{"compound": "La2NiIr", "space_group": "P21/m", "method": "DFT-r2SCAN", "N(EF) [per eV per atom]": 0.55}
{"compound": "amorphous Si74Sr26 oxide", "method": "r2SCAN+rVV10", "remark": "a learned potential made the glass", "minimum thermal conductivity κ_min at 300 K from the Cahill model [W m⁻¹ K⁻¹]": 0.88, "Cahill minimum lattice thermal conductivity κ_min at high temperature [W m⁻¹ K⁻¹]": 0.97, "longitudinal speed of sound [km/s]": 4.83, "transverse sound velocity vt [km/s]": 2.79}
{"compound": "CsTeSe3", "space_group": "P21/c, no. 14", "system": "Va_{Se}^{×}, Se-rich limit", "method": "DFT-r2SCAN", "E_f [eV]": 0.58}
{"compound": "Nb3V/amorphous ZrO2 stack", "method": "DFT-r2SCAN", "remark": "a learned potential made the glass", "vacuum work function of the electrode cleaved from the insulator [eV]": 3.919, "work of separation W_sep without relaxation [J/m²]": 3.410}
{"compound": "PtSSe/arsenene vdW heterojunction", "method": "r2SCAN+rVV10 with HSE06 band edges", "remark": "this method failed a lab check: barrier for holes", "valence band offset Ev(bottom layer) − Ev(top layer) [eV]": 0.276}
{"compound": "Ti2TaBi", "space_group": "P4/mmm, no. 123", "system": "(110) face, film 12.3 angstroms in thickness", "method": "DFT-PBEsol", "density of electronic states g(E) within roughly 0.2 eV on either side of the Fermi level [states/eV per atom]": 0.873}
{"compound": "La3CaMg2", "space_group": "P4/mmm, no. 123", "method": "HISS+SOC", "theoretical electronic band gap [eV]": 0.00}
{"compound": "CaMgAuAl", "space_group": "C2/m, no. 12", "method": "DFT-r2SCAN", "resistivity × MFP, worst axis [×10⁻¹⁶ Ω m²]": 25.2}
{"compound": "HgBeTe2", "space_group": "I-42d, no. 122", "system": "Hg_{Te}", "method": "r2SCAN+rVV10 with HSE06 band edges", "remark": "further charges may be stable", "E_ZPL (electron capture, initial charge +2) [eV]": 1.08, "E_rel (e⁻ capture at q = +2) [eV]": 0.41, "mean energy of the phonons coupled to electron capture by a center of charge +2 [meV]": 21, "configuration-coordinate crossing-point barrier for electron capture by the +2 charge state [eV]": 0.28, "peak emission energy Eem for electron capture at charge +2 (if radiative) [eV]": 0.67, "spectral width of the emission at T = 300 K (e⁻ capture, initial q = +2) [eV]": 0.35}
{"compound": "SnO", "space_group": "Pbcm, no. 57", "system": "p-type carriers", "method": "HSE06+SOC", "thermopower at 300 K for a doping level of 1e+18 cm⁻³ [μV/K]": 681, "thermopower at 300 K for a doping level of 1e+19 cm⁻³ [μV/K]": 483, "thermopower at 300 K for a doping level of 1e+20 cm⁻³ [μV/K]": 286, "thermopower at 300 K for a doping level of 1e+21 cm⁻³ [μV/K]": 107}
{"compound": "Na2Mn3PuS6", "space_group": "C2/m, no. 12", "method": "DFT-r2SCAN", "E(VB) − E(VB−1) in the spin channel of the valence-band maximum [eV]": 0.05}
{"compound": "Cu1−xAgx (x = 0.746)", "space_group": "Fm-3m, no. 225", "system": "random solid solution", "method": "DFT-r2SCAN", "E_f [eV per atom]": 0.08}
{"compound": "In4As3S", "space_group": "I-42m", "method": "DFT-r2SCAN", "relative increase in electrical resistivity with temperature at 300 K [% per K]": 0.35, "electrical resistivity at 77 K [micro-ohm cm]": 8.8, "8 nm wire resistivity at 300 K along the best of three axes [micro-ohm cm]": 75, "current-weighted average electron MFP ⟨ℓ⟩ at 300 K [nm]": 6.7, "Drude scattering time τ at 300 K [fs]": 9.4, "carrier thermal conductivity at 300 K according to the Wiedemann–Franz law [W m⁻¹ K⁻¹]": 16}
{"compound": "La3Pd2Zn4", "space_group": "C2/m, no. 12", "method": "DFT-r2SCAN", "elastic constant C44 [GPa]": 14.8, "elastic constant C55 [GPa]": 18.3, "elastic constant C66 [GPa]": 14.5, "elastic constant C15 [GPa]": -11.0, "elastic constant C25 [GPa]": -11.2, "elastic constant C35 [GPa]": -11.3}
{"compound": "Pb2CeCrO6", "space_group": "P21/c, no. 14", "method": "r2SCAN+U", "μ0M [T]": 0.17}
{"compound": "orthorhombic NaTaO3", "space_group": "Pnma", "method": "r2SCAN shifted to the HSE06 gap", "refractive index at 589 nm for light polarized along a": 2.14, "refractive index at 589 nm for light polarized along b": 2.14, "c-axis refractive index at 589 nm": 2.13}
{"compound": "TbBi2O4Br", "space_group": "P4/mmm, no. 123", "system": "calculated at 600 K", "method": "DFT-r2SCAN", "intragranular κ_lat along the a axis (grain size 100 nm) [W m⁻¹ K⁻¹]": 3.7, "κL ∥ b (within one 100 nm grain) [W m⁻¹ K⁻¹]": 3.7, "intragranular κ_lat along the c axis (grain size 100 nm) [W m⁻¹ K⁻¹]": 0.60}
{"compound": "NbV6Mo", "space_group": "Amm2, no. 38", "method": "DFT-r2SCAN", "modulus of rigidity [GPa]": 49.1, "elastic modulus (E) [GPa]": 133, "transverse contraction ratio": 0.36, "density [g/cm^3]": 7.16, "B [GPa]": 156, "universal anisotropic index": 0.72}
{"compound": "ZrIn3", "space_group": "Pm-3m, no. 221", "method": "DFT-r2SCAN", "unscreened plasma energy of the conduction electrons [eV]": 6.53, "energy of the lowest-lying plasmon [eV]": 12.82, "solar absorptivity of the opaque material [%]": 35, "daylight transmission at 10 nm thickness [%]": 21, "absorptive part ε2 of the interband dielectric function averaged from 800 to 2500 nm": 31}
{"compound": "CaZrGa", "space_group": "P4/nmm, no. 129", "method": "DFT-HSE06", "lowest optical phonon frequency at Γ (imaginary shown as negative) [cm^-1]": 109.8}
{"compound": "BaZn2Al2", "space_group": "P4/mmm, no. 123", "method": "DFT (LDA)", "volume per atom [Å^3/atom]": 20.8}
{"compound": "V2Al3", "space_group": "P4/m", "method": "DFT-r2SCAN", "ħω_p [eV]": 3.49, "RMS Fermi velocity [×10⁵ m/s]": 3.15, "electrical resistivity times electron MFP [×10⁻¹⁶ Ω m²]": 13.9, "ωp,min [eV]": 3.23, "maximum Drude plasma frequency [eV]": 3.96, "ρ0λ along the best axis [×10⁻¹⁶ Ω m²]": 10.6}
{"compound": "TlErCr2O8", "space_group": "P-3m1, no. 164", "method": "DFT-r2SCAN", "minimum Cr–O interatomic distance [Å]": 1.59, "minimum Er–O interatomic distance [Å]": 2.21, "minimum Tl–O interatomic distance [Å]": 2.96}
{"compound": "Ta2Cr3Mn", "space_group": "Cmmm, no. 65", "method": "PET-OMat-S (machine-learned potential)", "Voigt–Reuss–Hill shear modulus [GPa]": 86.15, "Young's modulus (Voigt–Reuss–Hill average) [GPa]": 212.2, "highest phonon frequency at q = 0 for the cell used in the calculation [cm^-1]": 290.3, "mixing enthalpy with respect to Cmmm Cr5Mn and Cmmm Ta5Mn [meV per atom]": 40.26, "Poisson's ratio from the Hill-averaged bulk and shear moduli": 0.232, "polycrystalline longitudinal sound velocity [km/s]": 4.676}